First-principles data

Calculations on C2H8B2F6LiNO (Cmcm) with r²SCAN+rVV10 yield a bulk over shear modulus of 1.69, a longitudinal sound speed of 4.29 km/s, a transverse sound speed of 2.47 km/s, a mean sound speed of 2.74 km/s, a Debye temperature of 393 K and a minimum lattice thermal conductivity of 1.2 W/(m K). Calculations on V2O5 (P1) with r²SCAN+rVV10 yield a bulk over shear modulus of 1.92, a longitudinal sound speed of 4.75 km/s, a transverse sound speed of 2.63 km/s, a mean sound speed of 2.93 km/s, a Debye temperature of 370 K and a minimum lattice thermal conductivity of 1.0 W/(m K). Calculations on MgSc3Zr2N6 (C2/m) with DFT-r2SCAN (remark: metallic, and in good metals electrons carry most of the heat) yield a bulk over shear modulus of 1.33, a longitudinal sound speed of 9.25 km/s, a transverse sound speed of 5.68 km/s, a mean sound speed of 6.26 km/s, a Debye temperature of 827 K and a minimum lattice thermal conductivity of 2.3 W/(m K). Calculations on LaBi2O6 (P-31m) with DFT-r2SCAN (remark: metallic, and in good metals electrons carry most of the heat) yield a bulk over shear modulus of 2.60, a longitudinal sound speed of 4.70 km/s, a transverse sound speed of 2.37 km/s, a mean sound speed of 2.66 km/s, a Debye temperature of 314 K and a minimum lattice thermal conductivity of 0.83 W/(m K). Calculations on MgFeV(P2O7)2 (P1) with r²SCAN+U yield a bulk over shear modulus of 1.51, a longitudinal sound speed of 6.21 km/s, a transverse sound speed of 3.68 km/s, a mean sound speed of 4.08 km/s, a Debye temperature of 527 K and a minimum lattice thermal conductivity of 1.4 W/(m K). With r²SCAN+rVV10, we obtain for In4SbSe3 (I4/mmm) (remark: metallic, and in good metals electrons carry most of the heat) a bulk over shear modulus of 2.31, a longitudinal sound speed of 3.79 km/s, a transverse sound speed of 1.99 km/s, a mean sound speed of 2.22 km/s, a Debye temperature of 225 K and a minimum lattice thermal conductivity of 0.50 W/(m K). With r²SCAN+rVV10, we obtain for C14H22Cu3O16S2 (P-1) a bulk over shear modulus of 2.99, a longitudinal sound speed of 3.69 km/s, a transverse sound speed of 1.77 km/s, a mean sound speed of 2.00 km/s, a Debye temperature of 278 K and a minimum lattice thermal conductivity of 0.88 W/(m K). Calculations on C18H20N6O10 (C2) with r²SCAN+rVV10 yield a bulk over shear modulus of 2.52, a longitudinal sound speed of 4.19 km/s, a transverse sound speed of 2.14 km/s, a mean sound speed of 2.39 km/s, a Debye temperature of 341 K and a minimum lattice thermal conductivity of 1.1 W/(m K).